{"compound": "Rb2CeNp2S6", "space_group": "C2/m", "method": "r²SCAN+rVV10", "site-projected magnetic moment of Ce [μB]": 0.64, "site-projected magnetic moment of Np [μB]": 3.45}